| crystal | symmetry | method | unit-cell volume [Å³] | number of formula units Z | volume per atom [Å³] |
|---|---|---|---|---|---|
| ZnCdCaSb₂ | No. 156 | GGA-PBE | 139.9 | 1 | 27.99 |